W2IrRu in Cmmm, No. 65 by OFR2 → volume of the unit cell 117.7 Å³, number of formula units Z 2, volume per atom 14.71 Å³
Hg2Zn2S3Se in Cm, No. 8 by DFT-PBEsol → volume of the unit cell (16 atoms) 366.5 Å³
Mg3S2Se in Cc, No. 9 by DFT-r2SCAN → volume of the unit cell (Z = 4) 571.8 Å³
NbVMo4 in Cmmm, No. 65 by DFT-r2SCAN → volume of the unit cell (Z = 2) 186.8 Å³
In2SSe2 in Cm, No. 8 by SevenNet-0 (machine-learned potential) → volume of the unit cell 303.7 Å³, number of atoms in the cell 10, volume per atom 30.37 Å³
B1 ZnO by DFT-PBE → volume of the unit cell (Z = 4) 81.66 Å³, volume per atom 10.21 Å³
BaGa2B2O7 in R32, No. 155 by SevenNet-l3i5 (machine-learned potential) → volume of the unit cell (hexagonal axes, Z = 3) 580.6 Å³
Al2O3 in Pbcn by DFT-r2SCAN → volume of the unit cell 166.2 Å³, number of atoms in the cell 20
ZrPtSi2 in Cmcm, No. 63 by r2SCAN+SOC → volume of the unit cell (Z = 4) 262.3 Å³
Zn2Al5 in C2/m, No. 12 by MACE-MPA-0 (machine-learned potential) → volume of the unit cell (14 atoms) 227.2 Å³
Ti5Mo4Ni in P4/mmm, No. 123 by EAM (force field) → volume of the unit cell (Z = 1) 160.3 Å³
Hf3Si3N8 in R3, No. 146 by DFT-r2SCAN → volume of the unit cell (hexagonal axes) 487.2 Å³, number of formula units Z 3
Mo2WAl in Fm-3m, No. 225 by r2SCAN-L → volume of the unit cell (Z = 4) 248.6 Å³, volume per atom 15.54 Å³
Nb2MoO8 in Cm, No. 8 by MACE-MPA-0 (machine-learned potential) → volume of the unit cell 324.3 Å³, number of formula units Z 2
In2S2Se in Immm, No. 71 by DFT-r2SCAN → volume of the unit cell (Z = 2) 246.6 Å³
ZnMoO4 in P2/c, No. 13 by r2SCAN+rVV10 → volume of the unit cell (12 atoms) 129.5 Å³, volume per atom 10.79 Å³
LaAl2Ge2 in P-3m1, No. 164 by DFT-r2SCAN → volume of the unit cell (Z = 1) 112.4 Å³, volume per atom 22.48 Å³
Zn16Ge15Sb32Te in P-4, No. 81 by HSEsol → volume of the unit cell 1809 Å³, number of atoms in the cell 64
Mg3ZnSn2O8 in P-3m1, No. 164 by PET-OMat-S+D3(BJ) (machine-learned potential) → volume of the unit cell 170.0 Å³, number of formula units Z 1
Sr2HfSnO6 in Fm-3m, No. 225 by MACE-MPA-0 (machine-learned potential) → volume of the unit cell (40 atoms) 557.9 Å³
rutile-type ZrO2 by PET-OMat-S (machine-learned potential) → volume of the unit cell (Z = 2) 78.50 Å³
C9H10NO9Tb in P-1 by r2SCAN+rVV10 → volume of the unit cell 590.4 Å³, number of atoms in the cell 60
BaZnSi in P-6m2, No. 187 by r2SCAN+D3(BJ) → volume of the unit cell (Z = 1) 78.71 Å³
CoNiSi2 in Pmc21 by DFT-r2SCAN → volume of the unit cell 93.41 Å³, number of formula units Z 2